DFT results

FeNi4In5 (P4/mmm) by PBEsol+DMFT => electronic heat capacity coefficient γ 42.05 mJ/(mol K²)
BaPtCuIn5 (Imm2) by r2SCAN meta-GGA => energy above hull 29 meV/atom, cohesive energy 3.43 eV/atom, states at Fermi level 0.33 per eV per atom, unenhanced Sommerfeld coefficient 6.16 mJ/(mol K²), density 8.36 g/cm³, formation energy with spin-orbit coupling -0.477 eV/atom
SrCaFeO4 (I4mm) by r2SCAN+U => energy above hull 26 meV/atom, states at Fermi level 0.09 per eV per atom, unenhanced Sommerfeld coefficient 1.40 mJ/(mol K²), density 4.68 g/cm³
Cr3B7O13Br (F-43c) by r2SCAN+U => vibrational entropy (50 K) 14 J/(mol K), vibrational entropy (100 K) 60 J/(mol K), vibrational entropy (200 K) 168 J/(mol K), vibrational entropy (298 K) 278 J/(mol K), vibrational entropy (600 K) 566 J/(mol K), vibrational entropy (1000 K) 833 J/(mol K)